Calculated properties

compound	space group	method	net magnetic moment [μB per formula unit]
B$_{4}$BaPt$_{6}$	P$\bar{3}$m1	r2SCAN	0.00
Ca$_{3}$CdPbS$_{5}$	Cm	r2SCAN	0.00